Calculated properties

r²SCAN + SOC predicts that electrons in Cu2In2SeS3 (space group C2) (remark: The undoped crystal's own electrons and holes change the coefficient by 10 μV/K or more up to 10¹⁸ per cm³ at 600 K and up to 10¹⁹ at 900 K, and the second set's often at heavier doping and lower temperature too. Those values hang on the gap, and on giving electrons and holes the same relaxation time. r2SCAN usually makes a gap too narrow. HSE06 gives these bands a gap of 1.09 eV) has a thermopower at 900 K for a doping level of 1e+18 cm⁻³ of -126 μV K⁻¹, a thermopower at 900 K for a doping level of 1e+19 cm⁻³ of -142 μV K⁻¹ and a thermopower at 900 K for a doping level of 1e+20 cm⁻³ of -71 μV K⁻¹.

r²SCAN + SOC gives p-type conduction in V2O5 (space group Cc) a thermopower at 900 K for a doping level of 1e+18 cm⁻³ of 800 μV K⁻¹, a thermopower at 900 K for a doping level of 1e+19 cm⁻³ of 602 μV K⁻¹, a thermopower at 900 K for a doping level of 1e+20 cm⁻³ of 404 μV K⁻¹ and a thermopower at 900 K for a doping level of 1e+21 cm⁻³ of 208 μV K⁻¹.

r²SCAN + SOC gives holes in RbNdSe2 (space group R-3m) a thermopower at 900 K for a doping level of 1e+18 cm⁻³ of 656 μV K⁻¹, a thermopower at 900 K for a doping level of 1e+19 cm⁻³ of 459 μV K⁻¹, a thermopower at 900 K for a doping level of 1e+20 cm⁻³ of 270 μV K⁻¹ and a thermopower at 900 K for a doping level of 1e+21 cm⁻³ of 130 μV K⁻¹.

r²SCAN + SOC predicts that n-type conduction in BaGeS2 (space group P21/c) has a thermopower at 900 K for a doping level of 1e+18 cm⁻³ of -714 μV K⁻¹, a thermopower at 900 K for a doping level of 1e+19 cm⁻³ of -516 μV K⁻¹, a thermopower at 900 K for a doping level of 1e+20 cm⁻³ of -321 μV K⁻¹ and a thermopower at 900 K for a doping level of 1e+21 cm⁻³ of -142 μV K⁻¹.

r²SCAN + SOC predicts that p-type conduction in In2Ba (space group Imma) (remark: The undoped crystal's own electrons and holes change the coefficient by 10 μV/K or more up to 10²¹ per cm³ at 300 K, up to 10²¹ at 600 K and up to 10²¹ at 900 K, and the second set's often at heavier doping and lower temperature too. Those values hang on the overlap, and on giving electrons and holes the same relaxation time. r2SCAN can close a real gap. HSE06 gives these bands no gap) has a thermopower at 900 K for a doping level of 1e+18 cm⁻³ of 3 μV K⁻¹, a thermopower at 900 K for a doping level of 1e+19 cm⁻³ of 4 μV K⁻¹, a thermopower at 900 K for a doping level of 1e+20 cm⁻³ of 5 μV K⁻¹ and a thermopower at 900 K for a doping level of 1e+21 cm⁻³ of 19 μV K⁻¹.

HSE06 + SOC predicts that p-type conduction in TiNa2GeO5 (space group P4/nmm) has a thermopower at 900 K for a doping level of 1e+18 cm⁻³ of 770 μV K⁻¹, a thermopower at 900 K for a doping level of 1e+19 cm⁻³ of 571 μV K⁻¹, a thermopower at 900 K for a doping level of 1e+20 cm⁻³ of 373 μV K⁻¹ and a thermopower at 900 K for a doping level of 1e+21 cm⁻³ of 174 μV K⁻¹.

HSE06 + SOC gives n-type conduction in InScSe2 (space group R3m) a thermopower at 900 K for a doping level of 1e+18 cm⁻³ of 41 μV K⁻¹, a thermopower at 900 K for a doping level of 1e+19 cm⁻³ of -145 μV K⁻¹, a thermopower at 900 K for a doping level of 1e+20 cm⁻³ of -297 μV K⁻¹ and a thermopower at 900 K for a doping level of 1e+21 cm⁻³ of -142 μV K⁻¹.

HSE06 + SOC gives electrons in PbSn3Te4 (space group Cmmm) a thermopower at 900 K for a doping level of 1e+18 cm⁻³ of 53 μV K⁻¹, a thermopower at 900 K for a doping level of 1e+19 cm⁻³ of -20 μV K⁻¹, a thermopower at 900 K for a doping level of 1e+20 cm⁻³ of -185 μV K⁻¹ and a thermopower at 900 K for a doping level of 1e+21 cm⁻³ of -115 μV K⁻¹.

r²SCAN + SOC gives n-type conduction in AlSiP3 (space group Pnma) (remark: The undoped crystal's own electrons and holes change the coefficient by 10 μV/K or more up to 10¹⁸ per cm³ at 600 K and up to 10¹⁹ at 900 K, and the second set's often at heavier doping and lower temperature too. Those values hang on the gap, and on giving electrons and holes the same relaxation time. r2SCAN usually makes a gap too narrow. HSE06 gives these bands a gap of 0.87 eV) a thermopower at 900 K for a doping level of 1e+18 cm⁻³ of -112 μV K⁻¹, a thermopower at 900 K for a doping level of 1e+19 cm⁻³ of -299 μV K⁻¹ and a thermopower at 900 K for a doping level of 1e+20 cm⁻³ of -173 μV K⁻¹.

r²SCAN + SOC gives p-type conduction in CdHgO2 (space group C2/m) (remark: The undoped crystal's own electrons and holes change the coefficient by 10 μV/K or more up to 10¹⁸ per cm³ at 900 K, and the second set's often at heavier doping and lower temperature too. Those values hang on the gap, and on giving electrons and holes the same relaxation time. r2SCAN usually makes a gap too narrow. HSE06 gives these bands a gap of 1.97 eV) a thermopower at 900 K for a doping level of 1e+18 cm⁻³ of 416 μV K⁻¹, a thermopower at 900 K for a doping level of 1e+19 cm⁻³ of 635 μV K⁻¹, a thermopower at 900 K for a doping level of 1e+20 cm⁻³ of 444 μV K⁻¹ and a thermopower at 900 K for a doping level of 1e+21 cm⁻³ of 247 μV K⁻¹.

r²SCAN + SOC gives n-type conduction in příbramite (CuSbSe2) (space group Pnma) (remark: The undoped crystal's own electrons and holes change the coefficient by 10 μV/K or more up to 10¹⁸ per cm³ at 600 K and up to 10¹⁹ at 900 K, and the second set's often at heavier doping and lower temperature too. Those values hang on the gap, and on giving electrons and holes the same relaxation time. r2SCAN usually makes a gap too narrow) a thermopower at 900 K for a doping level of 1e+18 cm⁻³ of -312 μV K⁻¹, a thermopower at 900 K for a doping level of 1e+19 cm⁻³ of -432 μV K⁻¹, a thermopower at 900 K for a doping level of 1e+20 cm⁻³ of -335 μV K⁻¹ and a thermopower at 900 K for a doping level of 1e+21 cm⁻³ of -147 μV K⁻¹.

r²SCAN + SOC gives holes in Ca3TeO6 (space group P21/c) a thermopower at 900 K for a doping level of 1e+18 cm⁻³ of 854 μV K⁻¹, a thermopower at 900 K for a doping level of 1e+19 cm⁻³ of 655 μV K⁻¹, a thermopower at 900 K for a doping level of 1e+20 cm⁻³ of 457 μV K⁻¹ and a thermopower at 900 K for a doping level of 1e+21 cm⁻³ of 258 μV K⁻¹.

r²SCAN + SOC gives n-type conduction in PdBi2O4 (space group P4/ncc) (remark: The undoped crystal's own electrons and holes change the coefficient by 10 μV/K or more up to 10¹⁹ per cm³ at 300 K, up to 10²⁰ at 600 K and up to 10²⁰ at 900 K, and the second set's often at heavier doping and lower temperature too. Those values, of which some even have their sign reversed, hang on the gap, and on giving electrons and holes the same relaxation time. r2SCAN usually makes a gap too narrow. HSE06 gives these bands a gap of 1.43 eV) a thermopower at 900 K for a doping level of 1e+18 cm⁻³ of 7 μV K⁻¹, a thermopower at 900 K for a doping level of 1e+19 cm⁻³ of -6 μV K⁻¹, a thermopower at 900 K for a doping level of 1e+20 cm⁻³ of -108 μV K⁻¹ and a thermopower at 900 K for a doping level of 1e+21 cm⁻³ of -96 μV K⁻¹.

r²SCAN + SOC predicts that p-type conduction in half-Heusler BiCuMg (remark: The undoped crystal's own electrons and holes change the coefficient by 10 μV/K or more up to 10²¹ per cm³ at 300 K, up to 10²¹ at 600 K and up to 10²¹ at 900 K, and the second set's often at heavier doping and lower temperature too. Those values, of which some even have their sign reversed, hang on the overlap, and on giving electrons and holes the same relaxation time. r2SCAN can close a real gap. HSE06 gives these bands no gap) has a thermopower at 900 K for a doping level of 1e+18 cm⁻³ of -10 μV K⁻¹, a thermopower at 900 K for a doping level of 1e+19 cm⁻³ of -10 μV K⁻¹, a thermopower at 900 K for a doping level of 1e+20 cm⁻³ of -9 μV K⁻¹ and a thermopower at 900 K for a doping level of 1e+21 cm⁻³ of -1 μV K⁻¹.

r²SCAN + SOC gives n-type conduction in SnHgAg2S4 (space group Pmn21) (remark: The undoped crystal's own electrons and holes change the coefficient by 10 μV/K or more up to 10¹⁸ per cm³ at 600 K and up to 10¹⁹ at 900 K, and the second set's often at heavier doping and lower temperature too. Those values hang on the gap, and on giving electrons and holes the same relaxation time. r2SCAN usually makes a gap too narrow. HSE06 gives these bands a gap of 1.04 eV) a thermopower at 900 K for a doping level of 1e+18 cm⁻³ of -194 μV K⁻¹, a thermopower at 900 K for a doping level of 1e+19 cm⁻³ of -173 μV K⁻¹ and a thermopower at 900 K for a doping level of 1e+20 cm⁻³ of -72 μV K⁻¹.

r²SCAN + SOC predicts that n-type conduction in FeSr2H6 (space group Fm-3m) has a thermopower at 900 K for a doping level of 1e+18 cm⁻³ of -768 μV K⁻¹, a thermopower at 900 K for a doping level of 1e+19 cm⁻³ of -570 μV K⁻¹, a thermopower at 900 K for a doping level of 1e+20 cm⁻³ of -373 μV K⁻¹ and a thermopower at 900 K for a doping level of 1e+21 cm⁻³ of -184 μV K⁻¹.

r²SCAN + SOC predicts that n-type conduction in rock-salt AgBr has a thermopower at 900 K for a doping level of 1e+18 cm⁻³ of -441 μV K⁻¹, a thermopower at 900 K for a doping level of 1e+19 cm⁻³ of -249 μV K⁻¹ and a thermopower at 900 K for a doping level of 1e+20 cm⁻³ of -91 μV K⁻¹.

HSE06 + SOC predicts that p-type conduction in SnZn2Te4 (space group P-42m) has a thermopower at 900 K for a doping level of 1e+18 cm⁻³ of -93 μV K⁻¹, a thermopower at 900 K for a doping level of 1e+19 cm⁻³ of 44 μV K⁻¹, a thermopower at 900 K for a doping level of 1e+20 cm⁻³ of 225 μV K⁻¹ and a thermopower at 900 K for a doping level of 1e+21 cm⁻³ of 110 μV K⁻¹.

r²SCAN + SOC predicts that holes in BaBiNbO6 (space group P-31c) (remark: The holes are so heavy that they may hop rather than move in bands, which the calculation assumes) has a thermopower at 900 K for a doping level of 1e+18 cm⁻³ of 912 μV K⁻¹, a thermopower at 900 K for a doping level of 1e+19 cm⁻³ of 714 μV K⁻¹, a thermopower at 900 K for a doping level of 1e+20 cm⁻³ of 516 μV K⁻¹ and a thermopower at 900 K for a doping level of 1e+21 cm⁻³ of 317 μV K⁻¹.

HSE06 + SOC predicts that p-type conduction in half-Heusler RuVSb has a thermopower at 900 K for a doping level of 1e+19 cm⁻³ of 570 μV K⁻¹, a thermopower at 900 K for a doping level of 1e+20 cm⁻³ of 384 μV K⁻¹ and a thermopower at 900 K for a doping level of 1e+21 cm⁻³ of 200 μV K⁻¹.

r²SCAN + SOC gives p-type conduction in CuAs3O8 (space group C2/m) (remark: The undoped crystal's own electrons and holes change the coefficient by 10 μV/K or more up to 10²⁰ per cm³ at 300 K, up to 10²¹ at 600 K and up to 10²¹ at 900 K, and the second set's often at heavier doping and lower temperature too. Those values, of which some even have their sign reversed, hang on the gap, and on giving electrons and holes the same relaxation time. r2SCAN usually makes a gap too narrow. HSE06 gives these bands a gap of 0.96 eV; The holes are so heavy that they may hop rather than move in bands, which the calculation assumes) a thermopower at 900 K for a doping level of 1e+18 cm⁻³ of -121 μV K⁻¹, a thermopower at 900 K for a doping level of 1e+19 cm⁻³ of -120 μV K⁻¹, a thermopower at 900 K for a doping level of 1e+20 cm⁻³ of -118 μV K⁻¹ and a thermopower at 900 K for a doping level of 1e+21 cm⁻³ of -18 μV K⁻¹.

r²SCAN + SOC predicts that holes in Ba2BiSbO6 (space group Fm-3m) has a thermopower at 900 K for a doping level of 1e+18 cm⁻³ of 730 μV K⁻¹, a thermopower at 900 K for a doping level of 1e+19 cm⁻³ of 531 μV K⁻¹, a thermopower at 900 K for a doping level of 1e+20 cm⁻³ of 333 μV K⁻¹ and a thermopower at 900 K for a doping level of 1e+21 cm⁻³ of 136 μV K⁻¹.

r²SCAN + SOC gives p-type conduction in La2O5C (space group C2/c) a thermopower at 900 K for a doping level of 1e+18 cm⁻³ of 761 μV K⁻¹, a thermopower at 900 K for a doping level of 1e+19 cm⁻³ of 562 μV K⁻¹, a thermopower at 900 K for a doping level of 1e+20 cm⁻³ of 364 μV K⁻¹ and a thermopower at 900 K for a doping level of 1e+21 cm⁻³ of 165 μV K⁻¹.

HSE06 + SOC predicts that p-type conduction in Ba3P14 (space group P21/c) has a thermopower at 900 K for a doping level of 1e+18 cm⁻³ of 757 μV K⁻¹, a thermopower at 900 K for a doping level of 1e+19 cm⁻³ of 559 μV K⁻¹, a thermopower at 900 K for a doping level of 1e+20 cm⁻³ of 361 μV K⁻¹ and a thermopower at 900 K for a doping level of 1e+21 cm⁻³ of 170 μV K⁻¹.